First-principles data

| compound | space group | system | experiment | functional | result |
|---|---|---|---|---|---|
| beta-tin(II) sulfide | Cmcm | under uniaxial strain of +1.6% in the [010] direction, other dimensions fixed | unstrained SnS (orthorhombic): refractive index = 3.6 (single crystal, infrared, extrapolated to zero wavelength, excluding lattice and free-carrier parts, infrared reflection) | DFT-HSE06 | absorption edge at α = 10 μm⁻¹ 1.805 eV; reflectance R at λ = 589 nm 45.91 %; 589 nm refractive index 4.945; optical extinction coefficient at a wavelength of 589 nm 1.109; 193 nm refractive index 1.421; optical extinction coefficient at a wavelength of 193 nm 2.037 |
| CsRb<sub>2</sub>Au<sub>3</sub>Sb<sub>2</sub> | R-3m | lattice fixed to that of CsK<sub>2</sub>Au<sub>3</sub>Sb<sub>2</sub> | - | DFT-PBEsol | absorption edge at α = 10 μm⁻¹ 1.503 eV; reflectance R at λ = 589 nm 43.78 %; 589 nm refractive index 3.702; optical extinction coefficient at a wavelength of 589 nm 2.056; 193 nm refractive index 1.277; optical extinction coefficient at a wavelength of 193 nm 1.379 |
| BaSrLaTaO<sub>6</sub> | Cm | - | - | evGW0@r²SCAN | absorption edge at α = 10 μm⁻¹ 6.258 eV; reflectance R at λ = 589 nm 10.96 %; 589 nm refractive index 1.990; optical extinction coefficient at a wavelength of 589 nm 0.000; 193 nm refractive index 2.823; optical extinction coefficient at a wavelength of 193 nm 0.234 |
| B<sub>2</sub>CSe | I-42d | - | - | DFT-r2SCAN | absorption edge at α = 10 μm⁻¹ 4.187 eV; reflectance R at λ = 589 nm 25.19 %; 589 nm refractive index 3.015; optical extinction coefficient at a wavelength of 589 nm 0.005; 193 nm refractive index 3.569; optical extinction coefficient at a wavelength of 193 nm 2.623 |
| MgZnHfO<sub>4</sub> | Cm | - | - | DFT-PBEsol | absorption edge at α = 10 μm⁻¹ 4.646 eV; reflectance R at λ = 589 nm 11.01 %; 589 nm refractive index 1.993; optical extinction coefficient at a wavelength of 589 nm 0.000; optical extinction coefficient at a wavelength of 193 nm 1.142 |
| neptunium(III) chloride | P6<sub>3</sub>/m | under uniaxial strain of +1.5% in the [0001] direction, other dimensions fixed | - | DFT-PBEsol | absorption edge at α = 10 μm⁻¹ 3.189 eV; reflectance R at λ = 589 nm 16.16 %; 589 nm refractive index 2.344; optical extinction coefficient at a wavelength of 589 nm 0.018; 193 nm refractive index 2.704; optical extinction coefficient at a wavelength of 193 nm 0.717 |
| tin(IV) selenide | I-42d | - | SnSe2 (P-3m1): refractive index = 3.26 (in the basal plane) | DFT-PBEsol | absorption edge at α = 10 μm⁻¹ 1.711 eV; reflectance R at λ = 589 nm 36.78 %; 589 nm refractive index 3.283; optical extinction coefficient at a wavelength of 589 nm 1.558; 193 nm refractive index 1.448; optical extinction coefficient at a wavelength of 193 nm 2.031 |